Computed values

compound & symmetry & functional & result \\
\hline
Ag2HgGeTeS3 & Cm & r²SCAN+rVV10, harmonic & maximum phonon frequency (r2SCAN) 387 1/cm; r²SCAN-calculated S_vib at 298 K 332.8 J/(mol K); r²SCAN minimum phonon frequency (negative if imaginary, otherwise set to 0) 0 1/cm; square root of the one-axis MSD of germanium atoms at 0 K calculated with the r²SCAN functional 0.0436 angstrom; Ge phonon band center from r2SCAN 195 1/cm; r²SCAN average force constant of germanium 214 N/m \\
rhombohedral PdPtTe3 & R-3m & r²SCAN+rVV10, harmonic & maximum phonon frequency (r2SCAN) 204 1/cm; r²SCAN-calculated S_vib at 298 K 200.0 J/(mol K); r²SCAN minimum phonon frequency (negative if imaginary, otherwise set to 0) 0 1/cm; square root of the one-axis MSD of tellurium atoms at 0 K calculated with the r²SCAN functional 0.0362 angstrom; Te phonon band center from r2SCAN 121 1/cm; r²SCAN average force constant of tellurium 123 N/m \\
orthorhombic NiSbAs & Pmn21 & r²SCAN+rVV10, harmonic & maximum phonon frequency (r2SCAN) 269 1/cm; r²SCAN-calculated S_vib at 298 K 96.9 J/(mol K); r²SCAN minimum phonon frequency (negative if imaginary, otherwise set to 0) 0 1/cm; square root of the one-axis MSD of antimony atoms at 0 K calculated with the r²SCAN functional 0.0349 angstrom; Sb phonon band center from r2SCAN 134 1/cm; r²SCAN average force constant of antimony 148 N/m \\
monoclinic CsV3O8 (cesium trivanadate) & P21/m & r²SCAN+rVV10, harmonic & maximum phonon frequency (r2SCAN) 1067 1/cm; r²SCAN-calculated S_vib at 298 K 245 J/(mol K); r²SCAN minimum phonon frequency (negative if imaginary, otherwise set to 0) 0 1/cm; harmonic volumetric heat capacity at 298 K (dispersion-corrected r2SCAN) 2.122 MJ/(m³·K) \\
TiSe3 & P21/m & r²SCAN+rVV10, harmonic & maximum phonon frequency (r2SCAN) 344 1/cm; r²SCAN-calculated S_vib at 298 K 138.4 J/(mol K); largest imaginary phonon frequency from dispersion-corrected r2SCAN (given as negative, 0 if none) 0 1/cm \\
monoclinic K2TeSe3 & P21/c & r²SCAN+rVV10, harmonic & maximum phonon frequency (r2SCAN) 243 1/cm; r²SCAN-calculated S_vib at 298 K 271.2 J/(mol K); r²SCAN minimum phonon frequency (negative if imaginary, otherwise set to 0) 0 1/cm; Te phonon band center from r2SCAN 124 1/cm; r²SCAN average force constant of tellurium 177 N/m \\
ZnAlSbTe & R3m & r²SCAN+rVV10, harmonic & maximum phonon frequency (r2SCAN) 342 1/cm; r²SCAN-calculated S_vib at 298 K 146.4 J/(mol K); r²SCAN minimum phonon frequency (negative if imaginary, otherwise set to 0) 0 1/cm; square root of the one-axis MSD of antimony atoms at 0 K calculated with the r²SCAN functional 0.0395 angstrom; Sb phonon band center from r2SCAN 124 1/cm; r²SCAN average force constant of antimony 153 N/m \\
GaAlSbAs & R3m & r²SCAN+rVV10, harmonic & maximum phonon frequency (r2SCAN) 374 1/cm; r²SCAN-calculated S_vib at 298 K 131.2 J/(mol K); r²SCAN minimum phonon frequency (negative if imaginary, otherwise set to 0) 0 1/cm; square root of the one-axis MSD of antimony atoms at 0 K calculated with the r²SCAN functional 0.0389 angstrom; Sb phonon band center from r2SCAN 129 1/cm; r²SCAN average force constant of antimony 171 N/m \\
tetragonal Ag2MgSiSe4 & I-42m & r²SCAN+rVV10, harmonic & maximum phonon frequency (r2SCAN) 437 1/cm; r²SCAN-calculated S_vib at 298 K 312.0 J/(mol K); r²SCAN minimum phonon frequency (negative if imaginary, otherwise set to 0) 0 1/cm; square root of the one-axis MSD of silver atoms at 0 K calculated with the r²SCAN functional 0.0582 angstrom; Ag phonon band center from r2SCAN 74 1/cm; mean force constant of Ag from dispersion-corrected r2SCAN 53.5 N/m \\
trigonal InGaTe & P3m1 & r²SCAN+rVV10, harmonic & maximum phonon frequency (r2SCAN) 141 1/cm; r²SCAN-calculated S_vib at 298 K 147.9 J/(mol K); r²SCAN minimum phonon frequency (negative if imaginary, otherwise set to 0) 0 1/cm; square root of the one-axis MSD of tellurium atoms at 0 K calculated with the r²SCAN functional 0.042 angstrom; Te phonon band center from r2SCAN 85 1/cm; r²SCAN average force constant of tellurium 59 N/m \\
trigonal Bi2SbTe3 & P-3m1 & r²SCAN+rVV10, harmonic & maximum phonon frequency (r2SCAN) 175 1/cm; r²SCAN-calculated S_vib at 298 K 298.2 J/(mol K); r²SCAN minimum phonon frequency (negative if imaginary, otherwise set to 0) 0 1/cm; square root of the one-axis MSD of antimony atoms at 0 K calculated with the r²SCAN functional 0.0431 angstrom; Sb phonon band center from r2SCAN 100 1/cm; r²SCAN average force constant of antimony 88 N/m \\
tetragonal BeSnSb2 & I-42d & r²SCAN+rVV10, harmonic & maximum phonon frequency (r2SCAN) 495 1/cm; r²SCAN-calculated S_vib at 298 K 136.0 J/(mol K); r²SCAN minimum phonon frequency (negative if imaginary, otherwise set to 0) 0 1/cm; square root of the one-axis MSD of tin atoms at 0 K calculated with the r²SCAN functional 0.039 angstrom; Sn phonon band center from r2SCAN 131 1/cm; r²SCAN average force constant of tin 146 N/m \\
rhombohedral Y2N & R-3m & r²SCAN+rVV10, harmonic & maximum phonon frequency (r2SCAN) 402 1/cm; r²SCAN-calculated S_vib at 298 K 82.5 J/(mol K); largest imaginary phonon frequency from dispersion-corrected r2SCAN (given as negative, 0 if none) 0 1/cm \\
tetragonal TlAgI2 & I4/mcm & r²SCAN+rVV10, harmonic & maximum phonon frequency (r2SCAN) 133 1/cm; r²SCAN-calculated S_vib at 298 K 235.2 J/(mol K); r²SCAN minimum phonon frequency (negative if imaginary, otherwise set to 0) 0 1/cm; square root of the one-axis MSD of silver atoms at 0 K calculated with the r²SCAN functional 0.0591 angstrom; Ag phonon band center from r2SCAN 64 1/cm; r²SCAN average force constant of silver 34 N/m \\
Y5BiTe4 & Immm & r²SCAN+rVV10, harmonic & maximum phonon frequency (r2SCAN) 174 1/cm; r²SCAN-calculated S_vib at 298 K 436 J/(mol K); r²SCAN minimum phonon frequency (negative if imaginary, otherwise set to 0) 0 1/cm; Te phonon band center from r2SCAN 113 1/cm; r²SCAN average force constant of tellurium 111 N/m \\
trigonal La2AsI2 & P-3m1 & r²SCAN+rVV10, harmonic & maximum phonon frequency (r2SCAN) 189 1/cm; r²SCAN-calculated S_vib at 298 K 224.5 J/(mol K); largest imaginary phonon frequency from dispersion-corrected r2SCAN (given as negative, 0 if none) 0 1/cm \\